{"compound": "HfZrTi2O8", "space_group": "P2", "method": "PBE", "unit cell volume (12 atoms) [Å³]": 156.2}
{"compound": "titanium", "space_group": "Im-3m, #229", "method": "GFN1-xTB (tight binding)", "cell volume [Å³]": 35.46, "number of atoms in the cell": 2, "volume per atom [Å³]": 17.73}
{"compound": "zirconium(IV) nitride", "space_group": "C2/m, #12", "method": "r2SCAN", "remark": "doubtful: two programs disagree under PBEsol", "unit-cell volume (14 atoms) [Å³]": 190.5}
{"compound": "Sr3SeTe2", "space_group": "Immm, #71", "method": "PBEsol", "cell volume V [Å³]": 407.0, "number of formula units Z": 2}